First-principles data

Formula & Symmetry & Case & Theory & Remark & Result \\
\hline
SrTeSe$_2$ & Pm & electrons & r²SCAN + SOC & The undoped crystal's own electrons and holes change the coefficient by 10 μV/K or more up to 10¹⁸ per cm³ at 600 K and up to 10¹⁹ at 900 K, and the second set's often at heavier doping and lower temperature too. Those values hang on the gap, and on giving electrons and holes the same relaxation time. r2SCAN usually makes a gap too narrow. HSE06 gives these bands a gap of 0.78 eV & Seebeck coefficient (1e+18 cm⁻³ doping, 900 K) -206 μV/K; Seebeck coefficient (1e+19 cm⁻³ doping, 900 K) -324 μV/K; Seebeck coefficient (1e+20 cm⁻³ doping, 900 K) -196 μV/K; Seebeck coefficient (1e+21 cm⁻³ doping, 900 K) -91 μV/K \\
Sr$_2$CaAsN & Imma & electrons & r²SCAN + SOC & The undoped crystal's own electrons and holes change the coefficient by 10 μV/K or more up to 10¹⁸ per cm³ at 900 K, and the second set's often at heavier doping and lower temperature too. Those values hang on the gap, and on giving electrons and holes the same relaxation time. r2SCAN usually makes a gap too narrow. HSE06 gives these bands a gap of 1.09 eV & Seebeck coefficient (1e+18 cm⁻³ doping, 900 K) -404 μV/K; Seebeck coefficient (1e+19 cm⁻³ doping, 900 K) -299 μV/K; Seebeck coefficient (1e+20 cm⁻³ doping, 900 K) -148 μV/K \\
ordered Na$_{0.5}$Li$_{1.5}$Si$_3$ & Pnma & holes & r²SCAN + SOC & The undoped crystal's own electrons and holes change the coefficient by 10 μV/K or more up to 10¹⁸ per cm³ at 300 K, up to 10¹⁹ at 600 K and up to 10²⁰ at 900 K, and the second set's often at heavier doping and lower temperature too. Those values hang on the gap, and on giving electrons and holes the same relaxation time. r2SCAN usually makes a gap too narrow. HSE06 gives these bands a gap of 0.47 eV & Seebeck coefficient (1e+20 cm⁻³ doping, 900 K) 153 μV/K; Seebeck coefficient (1e+21 cm⁻³ doping, 900 K) 53 μV/K \\
silver zinc indium selenide (AgZnInSe$_3$) & Cm & holes & HSE06 + SOC & - & Seebeck coefficient (1e+18 cm⁻³ doping, 900 K) 595 μV/K; Seebeck coefficient (1e+19 cm⁻³ doping, 900 K) 463 μV/K; Seebeck coefficient (1e+20 cm⁻³ doping, 900 K) 266 μV/K; Seebeck coefficient (1e+21 cm⁻³ doping, 900 K) 88 μV/K \\
strontium magnesium oxide (SrMgO$_2$) & Pnma & electrons & r²SCAN + SOC & - & Seebeck coefficient (1e+18 cm⁻³ doping, 900 K) -517 μV/K; Seebeck coefficient (1e+19 cm⁻³ doping, 900 K) -321 μV/K; Seebeck coefficient (1e+20 cm⁻³ doping, 900 K) -145 μV/K \\
high-pressure clinoenstatite (MgSiO$_3$) & C2/c & electrons & HSE06 + SOC & - & Seebeck coefficient (1e+18 cm⁻³ doping, 900 K) -524 μV/K; Seebeck coefficient (1e+19 cm⁻³ doping, 900 K) -328 μV/K; Seebeck coefficient (1e+20 cm⁻³ doping, 900 K) -148 μV/K \\
BaCuSF & P4/nmm & holes & r²SCAN + SOC & - & Seebeck coefficient (1e+18 cm⁻³ doping, 900 K) 747 μV/K; Seebeck coefficient (1e+19 cm⁻³ doping, 900 K) 549 μV/K; Seebeck coefficient (1e+20 cm⁻³ doping, 900 K) 350 μV/K; Seebeck coefficient (1e+21 cm⁻³ doping, 900 K) 156 μV/K \\
orthorhombic perovskite LaScO$_3$ & - & electrons & HSE06 + SOC & - & Seebeck coefficient (1e+18 cm⁻³ doping, 900 K) -723 μV/K; Seebeck coefficient (1e+19 cm⁻³ doping, 900 K) -525 μV/K; Seebeck coefficient (1e+20 cm⁻³ doping, 900 K) -331 μV/K; Seebeck coefficient (1e+21 cm⁻³ doping, 900 K) -162 μV/K \\
melilite-type La$_2$Be$_2$GeO$_7$ & - & electrons & r²SCAN + SOC & - & Seebeck coefficient (1e+18 cm⁻³ doping, 900 K) -610 μV/K; Seebeck coefficient (1e+19 cm⁻³ doping, 900 K) -413 μV/K; Seebeck coefficient (1e+20 cm⁻³ doping, 900 K) -226 μV/K; Seebeck coefficient (1e+21 cm⁻³ doping, 900 K) -84 μV/K \\
LiBaP & P63/mmc & holes & HSE06 + SOC & - & Seebeck coefficient (1e+18 cm⁻³ doping, 900 K) 654 μV/K; Seebeck coefficient (1e+19 cm⁻³ doping, 900 K) 457 μV/K; Seebeck coefficient (1e+20 cm⁻³ doping, 900 K) 269 μV/K; Seebeck coefficient (1e+21 cm⁻³ doping, 900 K) 126 μV/K \\
Cs$_2$LiY(BH$_4$)$_6$ & Fm-3 & holes & r²SCAN + SOC & - & Seebeck coefficient (1e+18 cm⁻³ doping, 900 K) 824 μV/K; Seebeck coefficient (1e+19 cm⁻³ doping, 900 K) 626 μV/K; Seebeck coefficient (1e+20 cm⁻³ doping, 900 K) 428 μV/K; Seebeck coefficient (1e+21 cm⁻³ doping, 900 K) 235 μV/K \\
barium dysprosium bismuth oxide (Ba$_2$DyBiO$_6$) & Fm-3m & holes & HSE06 & - & Seebeck coefficient (1e+18 cm⁻³ doping, 900 K) 887 μV/K; Seebeck coefficient (1e+19 cm⁻³ doping, 900 K) 689 μV/K; Seebeck coefficient (1e+20 cm⁻³ doping, 900 K) 490 μV/K; Seebeck coefficient (1e+21 cm⁻³ doping, 900 K) 292 μV/K \\
tetragonal YNbO4 & I41/a & holes & HSE06 + SOC & - & Seebeck coefficient (1e+18 cm⁻³ doping, 900 K) 841 μV/K; Seebeck coefficient (1e+19 cm⁻³ doping, 900 K) 643 μV/K; Seebeck coefficient (1e+20 cm⁻³ doping, 900 K) 444 μV/K; Seebeck coefficient (1e+21 cm⁻³ doping, 900 K) 247 μV/K \\
HgInAsSe & R3m & holes & r²SCAN + SOC & The undoped crystal's own electrons and holes change the coefficient by 10 μV/K or more up to 10¹⁹ per cm³ at 300 K, up to 10¹⁹ at 600 K and up to 10²⁰ at 900 K, and the second set's often at heavier doping and lower temperature too. Those values, of which some even have their sign reversed, hang on the gap, and on giving electrons and holes the same relaxation time. r2SCAN can close a real gap & Seebeck coefficient (1e+18 cm⁻³ doping, 900 K) -47 μV/K; Seebeck coefficient (1e+19 cm⁻³ doping, 900 K) 11 μV/K; Seebeck coefficient (1e+20 cm⁻³ doping, 900 K) 210 μV/K; Seebeck coefficient (1e+21 cm⁻³ doping, 900 K) 112 μV/K \\
PbCl2-type ThS$_2$ & - & holes & HSE06 + SOC & - & Seebeck coefficient (1e+18 cm⁻³ doping, 900 K) 692 μV/K; Seebeck coefficient (1e+19 cm⁻³ doping, 900 K) 495 μV/K; Seebeck coefficient (1e+20 cm⁻³ doping, 900 K) 306 μV/K; Seebeck coefficient (1e+21 cm⁻³ doping, 900 K) 141 μV/K \\
cesium potassium palladium fluoride (CsK$_2$PdF$_5$) & P4/mbm & holes & r²SCAN + SOC & The holes are so heavy that they may hop rather than move in bands, which the calculation assumes & Seebeck coefficient (1e+18 cm⁻³ doping, 900 K) 898 μV/K; Seebeck coefficient (1e+19 cm⁻³ doping, 900 K) 702 μV/K; Seebeck coefficient (1e+20 cm⁻³ doping, 900 K) 503 μV/K; Seebeck coefficient (1e+21 cm⁻³ doping, 900 K) 304 μV/K \\
SrRh$_2$(SeO$_3$)$_4$ & P2/m & holes & r²SCAN + SOC & - & Seebeck coefficient (1e+18 cm⁻³ doping, 900 K) 772 μV/K; Seebeck coefficient (1e+19 cm⁻³ doping, 900 K) 574 μV/K; Seebeck coefficient (1e+20 cm⁻³ doping, 900 K) 376 μV/K; Seebeck coefficient (1e+21 cm⁻³ doping, 900 K) 175 μV/K \\
Mg$_6$Se$_5$S & C2/m & electrons & HSE06 + SOC & - & Seebeck coefficient (1e+18 cm⁻³ doping, 900 K) -579 μV/K; Seebeck coefficient (1e+19 cm⁻³ doping, 900 K) -382 μV/K; Seebeck coefficient (1e+20 cm⁻³ doping, 900 K) -194 μV/K \\
ilmenite-type ZnGeO$_3$ & R-3 & holes & HSE06 + SOC & - & Seebeck coefficient (1e+18 cm⁻³ doping, 900 K) 910 μV/K; Seebeck coefficient (1e+19 cm⁻³ doping, 900 K) 712 μV/K; Seebeck coefficient (1e+20 cm⁻³ doping, 900 K) 514 μV/K; Seebeck coefficient (1e+21 cm⁻³ doping, 900 K) 316 μV/K \\
MgZn2TeO6 & C2/c & electrons & r²SCAN + SOC & - & Seebeck coefficient (1e+18 cm⁻³ doping, 900 K) -492 μV/K; Seebeck coefficient (1e+19 cm⁻³ doping, 900 K) -297 μV/K; Seebeck coefficient (1e+20 cm⁻³ doping, 900 K) -125 μV/K \\
Ba2SrTe3 & P-3m1 & holes & HSE06 + SOC & - & Seebeck coefficient (1e+18 cm⁻³ doping, 900 K) 616 μV/K; Seebeck coefficient (1e+19 cm⁻³ doping, 900 K) 418 μV/K; Seebeck coefficient (1e+20 cm⁻³ doping, 900 K) 228 μV/K; Seebeck coefficient (1e+21 cm⁻³ doping, 900 K) 86 μV/K \\
silver gallium aluminum oxide (Ag$_2$GaAlO$_4$) & I-4 & electrons & HSE06 + SOC & - & Seebeck coefficient (1e+18 cm⁻³ doping, 900 K) -495 μV/K; Seebeck coefficient (1e+19 cm⁻³ doping, 900 K) -300 μV/K; Seebeck coefficient (1e+20 cm⁻³ doping, 900 K) -126 μV/K \\
lithium erbium sulfide (LiErS$_2$) & R-3m & holes & r²SCAN + SOC & - & Seebeck coefficient (1e+18 cm⁻³ doping, 900 K) 719 μV/K; Seebeck coefficient (1e+19 cm⁻³ doping, 900 K) 521 μV/K; Seebeck coefficient (1e+20 cm⁻³ doping, 900 K) 326 μV/K; Seebeck coefficient (1e+21 cm⁻³ doping, 900 K) 155 μV/K \\
shandite-type Co$_3$InSnS$_2$ & - & electrons & HSE06 + SOC & - & Seebeck coefficient (1e+18 cm⁻³ doping, 900 K) 231 μV/K; Seebeck coefficient (1e+20 cm⁻³ doping, 900 K) -419 μV/K; Seebeck coefficient (1e+21 cm⁻³ doping, 900 K) -253 μV/K \\
In$_3$SbS$_6$ & P2$_1$/m & electrons & HSE06 + SOC & - & Seebeck coefficient (1e+18 cm⁻³ doping, 900 K) -678 μV/K; Seebeck coefficient (1e+19 cm⁻³ doping, 900 K) -479 μV/K; Seebeck coefficient (1e+20 cm⁻³ doping, 900 K) -284 μV/K; Seebeck coefficient (1e+21 cm⁻³ doping, 900 K) -116 μV/K \\
monoclinic BaBiO$_3$ & C2/m & holes & r²SCAN + SOC & The undoped crystal's own electrons and holes change the coefficient by 10 μV/K or more up to 10¹⁸ per cm³ at 300 K, up to 10²⁰ at 600 K and up to 10²⁰ at 900 K, and the second set's often at heavier doping and lower temperature too. Those values, of which some even have their sign reversed, hang on the gap, and on giving electrons and holes the same relaxation time. r2SCAN usually makes a gap too narrow. HSE06 gives these bands a gap of 0.59 eV & Seebeck coefficient (1e+18 cm⁻³ doping, 900 K) -54 μV/K; Seebeck coefficient (1e+19 cm⁻³ doping, 900 K) -22 μV/K; Seebeck coefficient (1e+20 cm⁻³ doping, 900 K) 204 μV/K; Seebeck coefficient (1e+21 cm⁻³ doping, 900 K) 134 μV/K \\
Li$_8$N$_2$Te & I4$_1$md & holes & HSE06 + SOC & - & Seebeck coefficient (1e+18 cm⁻³ doping, 900 K) 747 μV/K; Seebeck coefficient (1e+19 cm⁻³ doping, 900 K) 549 μV/K; Seebeck coefficient (1e+20 cm⁻³ doping, 900 K) 353 μV/K; Seebeck coefficient (1e+21 cm⁻³ doping, 900 K) 172 μV/K \\
Sr4OF6 & P42/nmc & electrons & HSE06 + SOC & - & Seebeck coefficient (1e+18 cm⁻³ doping, 900 K) -559 μV/K; Seebeck coefficient (1e+19 cm⁻³ doping, 900 K) -362 μV/K; Seebeck coefficient (1e+20 cm⁻³ doping, 900 K) -176 μV/K \\
Cu2MgSiSe2S2 & Fmm2 & electrons & HSE06 + SOC & - & Seebeck coefficient (1e+18 cm⁻³ doping, 900 K) -475 μV/K; Seebeck coefficient (1e+19 cm⁻³ doping, 900 K) -283 μV/K; Seebeck coefficient (1e+20 cm⁻³ doping, 900 K) -146 μV/K \\
ordered Ga$_{0.75}$Al$_{0.25}$N & Pm & electrons & HSE06 + SOC & - & Seebeck coefficient (1e+18 cm⁻³ doping, 900 K) -452 μV/K; Seebeck coefficient (1e+19 cm⁻³ doping, 900 K) -259 μV/K; Seebeck coefficient (1e+20 cm⁻³ doping, 900 K) -98 μV/K \\
MgCd4S5 & I-4 & holes & HSE06 + SOC & - & Seebeck coefficient (1e+18 cm⁻³ doping, 900 K) 754 μV/K; Seebeck coefficient (1e+19 cm⁻³ doping, 900 K) 556 μV/K; Seebeck coefficient (1e+20 cm⁻³ doping, 900 K) 359 μV/K; Seebeck coefficient (1e+21 cm⁻³ doping, 900 K) 171 μV/K \\
magnesium cadmium oxide (Mg$_2$CdO$_3$) & Cc & holes & HSE06 + SOC & - & Seebeck coefficient (1e+18 cm⁻³ doping, 900 K) 846 μV/K; Seebeck coefficient (1e+19 cm⁻³ doping, 900 K) 648 μV/K; Seebeck coefficient (1e+20 cm⁻³ doping, 900 K) 450 μV/K; Seebeck coefficient (1e+21 cm⁻³ doping, 900 K) 254 μV/K \\